Calculated properties

When orthorhombic Hf4FeRu3 in Pmmm, no. 47 is calculated with r²SCAN, the C11 is 379 GPa, the C12 is 105 GPa, the C13 is 103 GPa, the C22 is 324 GPa, the C23 is 157 GPa and the C33 is 319 GPa.